Computed values

We ran r²SCAN+rVV10 on C20H18 (space group P-1) and found that its formation energy per atom is 0.05 eV per atom.

When CdSnTeO6 (space group P312) is calculated with SCAN+rVV10, the formation energy per atom is -1.50 eV per atom.

We ran r2SCAN on YPd7Ge2 (space group I4/mmm) and found that its formation energy per atom is -0.65 eV per atom.

We ran PBEsol on Hf2PtNiGe2 (space group P-4m2) and found that its formation energy per atom is -0.87 eV per atom.

When NbVCu2Si4 (space group P4mm) is calculated with r2SCAN, the formation energy per atom is -0.38 eV per atom.

When Ce2CdN2Te2 (space group P42/nmc) is calculated with r2SCAN, the formation energy per atom is -1.40 eV per atom.

We ran r2SCAN on Sr2Ir3O8 (space group R-3m) and found that its formation energy per atom is -1.59 eV per atom.

We ran RPA@r²SCAN on Nb3VP4 (space group P3m1) (remark: doubtful: it includes the strain energy of another functional's geometry) and found that its formation energy per atom is -0.79 eV per atom.

When Rb3Bi2NpS6 (space group C2/m) is calculated with r²SCAN+rVV10, the formation energy per atom is -1.27 eV per atom.

When MgRhP (space group Pnma) is calculated with r2SCAN, the formation energy per atom is -0.80 eV per atom.

When Al4Si2C5 (space group R-3m) is calculated with r²SCAN+rVV10, the formation energy per atom is -0.04 eV per atom.

When MnZrO3 (space group P63cm) is calculated with r²SCAN+U, the formation energy per atom is -3.08 eV per atom.

We ran r2SCAN on Ta5Sb4 (space group I4/m) and found that its formation energy per atom is -0.21 eV per atom.

We ran r2SCAN on Ag2ZnAl (space group Cm) and found that its formation energy per atom is -0.04 eV per atom.

When Ga2S3 (space group R-3c) is calculated with r2SCAN, the formation energy per atom is -0.63 eV per atom. In experiments on Ga2S3 (Cc), the formation enthalpy is -122.8 kcal/mol (298 K).

When La8As3Se5 (space group R-3m) is calculated with r²SCAN+rVV10, the formation energy per atom is -2.15 eV per atom.

When VSn2SSe5 (space group P3m1) is calculated with r²SCAN+D3(BJ) (remark: doubtful: it includes the strain energy of another functional's geometry), the formation energy per atom is -0.55 eV per atom.

When KAu3S2 (space group P-3m1) is calculated with PBEsol, the formation energy per atom is -0.39 eV per atom.

When Sr2Rh3AgSb4 (space group P-4m2) is calculated with r2SCAN, the formation energy per atom is -0.69 eV per atom.

When NaTlRuCl6 (space group C2) is calculated with r²SCAN+rVV10, the formation energy per atom is -1.18 eV per atom.

When Sr3Au4Al4 (space group I-43m) is calculated with r2SCAN, the formation energy per atom is -0.69 eV per atom.

When AuBS2 (space group I-42d) is calculated with vdW-DF2, the formation energy per atom is -0.13 eV per atom.

We ran r2SCAN on V2SnO6 (space group Cm) and found that its formation energy per atom is -2.28 eV per atom.

We ran rVV10 on TiVTaS6 (space group P3m1) and found that its formation energy per atom is -1.18 eV per atom.

We ran r2SCAN on Sr2PdAu7 (space group P-4m2) and found that its formation energy per atom is -0.51 eV per atom.

When sulvanite Cu3VS4 (space group P-43m) is calculated with r2SCAN, the formation energy per atom is -0.72 eV per atom.

We ran r²SCAN+D3(BJ) on In3GaAl2Sb6 (space group Pmm2) (remark: doubtful: it includes the strain energy of another functional's geometry) and found that its formation energy per atom is -0.20 eV per atom.

When Li2UPuBr8 (space group P2/m) is calculated with r²SCAN+U, the formation energy per atom is -1.79 eV per atom.

When SrNiRuSiGe (space group Imm2) (3 + 3 superlattice) is calculated with r2SCAN, the formation energy per atom is -0.60 eV per atom.

When TaPd5Ag2 (space group I4/mmm) is calculated with r2SCAN, the formation energy per atom is -0.31 eV per atom.

We ran LDA on A15 Zr3Au and found that its formation energy per atom is -0.41 eV per atom.

We ran OFR2 on PtWSe4 (space group R-3m) (remark: doubtful: it includes the strain energy of another functional's geometry) and found that its formation energy per atom is -0.32 eV per atom.